Simulation summary

DFT (LDA) predicts that B2 IrSc [Pm-3m] has a cell volume V of 31.55 Å³ and a number of formula units Z of 1.
r2SCAN+rVV10 gives ordered Mg₀.₆Cd₀.₄BeTe₂ [P1] a cell volume V (20 atoms) of 551.8 Å³.
hybrid DFT (HSE06) gives Mg₆GeO₈ [Cmcm] a cell volume V (Z = 4) of 584.4 Å³ and a volume per atom of 9.740 Å³.
DFT-PBEsol predicts that Ga₃Al₃N₂P₃As [Cm] has a cell volume V of 406.8 Å³, a number of formula units Z of 2 and a volume per atom of 16.95 Å³.
HISS gives Ca2ZnHgAs2 [Cm] a cell volume V (12 atoms) of 292.0 Å³.
DFT (r2SCAN) predicts that AlPt₂Tm [P6₃/mmc] has a cell volume V (8 atoms) of 144.5 Å³ and a volume per atom of 18.06 Å³.
DFT (r2SCAN) gives GaPtNi₆ [P-6m2] a cell volume V (8 atoms) of 92.16 Å³.
PET-OMat-S (machine-learned potential) predicts that ordered In₀.₄Ga₀.₂Al₀.₄N [Imm2] has a cell volume V (20 atoms) of 256.7 Å³.
DFT (LDA) predicts that SnGe₃Se₄ [Cm] has a cell volume V of 370.5 Å³ and a number of formula units Z of 2.
DFT-PBEsol gives PtLu₂ [Pnma] a cell volume V (12 atoms) of 270.3 Å³ and a volume per atom of 22.52 Å³.
DFT-PBE predicts that Fe₁₅Mo₂Nd₂ [R-3m] has a cell volume V (hexagonal axes) of 799.1 Å³ and a number of formula units Z of 3.
r2SCAN+rVV10 predicts that Ti₂Sr₂As₂H₃ [I4/mmm] has a cell volume V (18 atoms) of 304.6 Å³.
DFT-PBEsol gives ZrTiMg₂O₆ [P4/mcc] a cell volume V of 226.8 Å³ and a number of formula units Z of 2.
r2SCAN+rVV10 gives ZnInSbTe [R3m] a cell volume V (hexagonal axes) of 379.1 Å³ and a number of atoms in the cell of 12.
DFT-PBEsol predicts that FeCsP [P4/nmm] has a cell volume V (6 atoms) of 173.9 Å³.
r2SCAN+rVV10 gives BaCsAsSe₄ [P2₁/m] a cell volume V (Z = 2) of 471.0 Å³.
MACE-MPA-0 (machine-learned potential) predicts that AgCrSe₄ [P2/m] has a cell volume V of 142.4 Å³, a number of formula units Z of 1 and a volume per atom of 23.74 Å³.
DFT (LDA) predicts that boron arsenide (BAs) [P6₃/mmc] has a cell volume V of 70.47 Å³ and a number of formula units Z of 2.
r2SCAN+rVV10 predicts that CuAgO₂ [C2/m] has a cell volume V of 92.80 Å³, a number of formula units Z of 2 and a volume per atom of 11.60 Å³.
DFT (r2SCAN) gives ZnHg₂CdO₄ [Cmmm] a cell volume V of 213.0 Å³ and a number of formula units Z of 2.
r2SCAN+U gives Mo₂YCaO₈ [I-4] a cell volume V of 303.1 Å³ and a number of atoms in the cell of 24.
DFT-PBEsol predicts that Mg₂GeSiAs₄ [I-42m] has a cell volume V of 382.4 Å³, a number of formula units Z of 2 and a volume per atom of 23.90 Å³.
DFT (r2SCAN) predicts that Cd₂HgPd [Fm-3m] has a cell volume V of 302.9 Å³, a number of atoms in the cell of 16 and a volume per atom of 18.93 Å³.
DFT (r2SCAN) gives Ni₃CoMg₄Si₄ [Pm] a cell volume V of 167.5 Å³ and a number of formula units Z of 1.
hybrid DFT (HSE06) predicts that VCu₃Se₂S₂ [Cmm2] has a cell volume V of 343.4 Å³, a number of formula units Z of 2 and a volume per atom of 21.46 Å³.
PET-OMat-S (machine-learned potential) predicts that AlNiRuTi [P4mm] has a cell volume V of 54.22 Å³ and a number of formula units Z of 1.
Stillinger-Weber (force field) gives ordered ZnSe₀.₅Te₀.₅ [P3m1] a cell volume V of 102.6 Å³ and a number of atoms in the cell of 4.
DFT-PBEsol gives InCsS₂ [R-3m] a cell volume V (hexagonal axes, 12 atoms) of 314.9 Å³.
DFT (r2SCAN) gives RuMg₂Cl₆ [C2/m] a cell volume V (18 atoms) of 403.4 Å³.
hybrid DFT (HSE06) gives Ge₃C [R-3m] a cell volume V (hexagonal axes, Z = 6) of 413.2 Å³.
DFT (r2SCAN) predicts that Al₃MgEu [I-4m2] has a cell volume V of 222.6 Å³ and a number of formula units Z of 2.
SCAN predicts that GaIn₅As₆ [P-4m2] has a cell volume V of 327.8 Å³, a number of atoms in the cell of 12 and a volume per atom of 27.31 Å³.